We ran r²SCAN+U+rVV10 on copper fluoroborate (Cu(BF4)2) in #12 and found that its cell volume per atom is 11.4 Å3/atom.
When Zr2NbRh5 in #55 is calculated with r²SCAN, the density of states at the Fermi energy is 0.43 per eV per atom.
When Fm-3m Pt(100) on R-3m LaCuO2(01-12) is calculated with r²SCAN+rVV10 (remark: this method failed a lab check: work of separation), the work of separation (WoS) is 1.63 J/m^2.
When a β-MoTe2(001)/BAs(110) stack is calculated with r²SCAN+rVV10, the minimum atom–atom distance between film and substrate is 3.69 angstrom and the interface dipole is -0.182 eV.